DFT results

Formula; Method; Remark; Result
monolayer ZrS3 on As(0001); r2SCAN+rVV10 with HSE06 band edges; this method failed a lab check: a barrier's change between two contacts, against spectra; "Schottky barrier to the conduction band 0.160 eV; Schottky barrier to the valence band 1.86 eV"
Au (001) on top of MgWO4 (010); r2SCAN+rVV10 with HSE06 band edges; -; Schottky barrier to the conduction band 1.49 eV
cubic TiC (100) contact on rhombohedral Ag3AsS3 (11-20); r2SCAN+rVV10 with HSE06 band edges; this method failed a lab check: a barrier's change between two metals on one substrate; "Schottky barrier to the conduction band 1.56 eV; Schottky barrier to the valence band 0.219 eV"
6H-SiC (000-1) with a TaB overlayer; r2SCAN with HSE06 band edges; this method failed its lab check; "Schottky barrier to the conduction band 1.19 eV; Schottky barrier to the valence band 1.72 eV"